First-principles data

We ran LDA+U on rhombohedral MnFeIn2O6 (R3m) and found that its spin-spiral wave vector magnitude q from the generalized Bloch theorem is 369 ° per nm.